Simulation summary

r²SCAN gives Au2Pd3Mg [#65] a mean Bader effective charge Q_B of Mg of 1.60 e, a mean Bader effective charge Q_B of Pd of -0.38 e and a mean Bader effective charge Q_B of Au of -0.23 e.
r²SCAN predicts that Sc6RhIr5 [Cmmm] has a mean Bader effective charge Q_B of Sc of 1.63 e, a mean Bader effective charge Q_B of Rh of -1.28 e and a mean Bader effective charge Q_B of Ir of -1.70 e.